Simulation summary

crystal, symmetry, method, lowest zone-center optical phonon frequency (negative if imaginary) [cm^-1], dimensionless electron–phonon coupling λ_el-ph, average distance an electron travels between collisions at 300 K [nm]
VWC₂, Pmm2, DFT-PBEsol, 211.4, 0.656, 2.949